## Ga2In2PAs3 (Pmm2)
HSE06 results
volume of the conventional unit cell: 200.1 Å³
number of atoms in the cell: 8

## Ti47AuIn16 (No. 8)
r2SCAN results
volume of the conventional unit cell (Z = 2): 2339 Å³